Simulation summary

TiPdZnAl (space group F-43m) / r²SCAN / N(EF) 0.45 per eV per atom
Ba2AlSi (space group Amm2) / r²SCAN / N(EF) 0.36 per eV per atom
La3MgIn3 (space group C2/m) / r²SCAN / N(EF) 0.63 per eV per atom
Ti6TaIn5 (space group Cmmm) / r²SCAN / N(EF) 0.52 per eV per atom
Rb3CrCl7 (space group P4/mbm) / r²SCAN+U+rVV10 / N(EF) 0.82 per eV per atom
MgZr4Ir5 (space group P4/mmm) / r²SCAN / N(EF) 0.54 per eV per atom
MgNi7B3 (space group I4_1/amd) / r²SCAN / N(EF) 0.51 per eV per atom
Y2MgPd9 (space group P4/mmm) / r²SCAN / N(EF) 0.73 per eV per atom
YPtGa5 (space group P4/mmm) / r²SCAN / N(EF) 0.34 per eV per atom
Tl6PoO12 (space group R-3) / r²SCAN / N(EF) 0.030 per eV per atom
Ca2AuZn2 (space group C2/m) / r²SCAN / N(EF) 0.55 per eV per atom
NbPdSn (space group P63/mmc) / r²SCAN / N(EF) 0.85 per eV per atom
Ca4Ag5Zn2 (space group P2/m) / r²SCAN / N(EF) 0.46 per eV per atom
La3FeIn3Ge2 (space group P-62m) / r²SCAN / N(EF) 0.38 per eV per atom
Y2InS (space group R-3m) / r²SCAN+rVV10 / N(EF) 0.46 per eV per atom
LaY3Pt2 (space group Pmc2_1) / r²SCAN / N(EF) 0.86 per eV per atom
Ca3Ni7Ga2 (space group R-3m) / r²SCAN / N(EF) 0.61 per eV per atom
VFeGe (space group Ima2) / r²SCAN / N(EF) 0.62 per eV per atom
Ni7Ge2Si (space group I4/mmm) / r²SCAN / N(EF) 0.44 per eV per atom
CoPt2 (space group Cm) / r²SCAN / N(EF) 0.74 per eV per atom
CeFeSiN (space group P4/nmm) / r²SCAN / N(EF) 0.72 per eV per atom
Sc2Pd2Ga (space group Immm) / r²SCAN / N(EF) 0.58 per eV per atom
Yb2Fe3Si5 (space group P4/mnc) / r²SCAN / N(EF) 0.57 per eV per atom
La3PtBi (space group Cmcm) / r²SCAN+rVV10 / N(EF) 0.89 per eV per atom
Y5Ge2O12 (space group C2/m) / r²SCAN / N(EF) 0.44 per eV per atom
LaNi4ZnGa2 (space group R-3m) / r²SCAN / N(EF) 0.52 per eV per atom
Ba2Zn3In5 (space group P-4m2) / r²SCAN / N(EF) 0.39 per eV per atom
Ti2Pt9Sb (space group P4/mmm) / r²SCAN / N(EF) 0.59 per eV per atom
Hf6InSb2 (space group P-62m) / r²SCAN / N(EF) 0.30 per eV per atom
Ca2TiIr4Ge3 (space group P-4m2) / r²SCAN / N(EF) 0.42 per eV per atom
Sr2Ni3RhSb4 (space group P-4m2) / r²SCAN / N(EF) 0.63 per eV per atom
Y2MgAg2 (space group P4/mbm) / r²SCAN / N(EF) 1.08 per eV per atom